DFT results

C11H11BrN2O2 [P21] was studied in r2SCAN+rVV10, where its energy above the convex hull equals 245 meV/atom, its cohesion energy equals 4.90 eV atom⁻¹ and its ρ_calc equals 1.71 g cm⁻³.
Within r2SCAN+U, hexagonal Na3GdMn3O3(AsO4)3 [P6_3/m] is found to have a mean Bader basin volume V_Bader of Na of 9.4 Å3, a mean Bader basin volume V_Bader of Gd of 14.3 Å3, a mean Bader basin volume V_Bader of Mn of 7.8 Å3, a mean Bader basin volume V_Bader of As of 7.6 Å3 and a mean Bader basin volume V_Bader of O of 15.0 Å3.